At the MACE-MPA-0 (machine-learned potential) level, LuHf2Zr (P-6m2) shows a volume of the unit cell (4 atoms) of 96.32 Å³ and a volume per atom of 24.08 Å³.
According to DFT-r2SCAN, YbRh3B2 (P6/mmm) has a volume of the unit cell (6 atoms) of 76.57 Å³.
According to PBE+D3(BJ), V3ReS4Se4 (P-6m2) has a volume of the unit cell (Z = 1) of 215.8 Å³.
According to DFT-r2SCAN, BaPtRuO6 (P312) has a volume of the unit cell (9 atoms) of 135.8 Å³.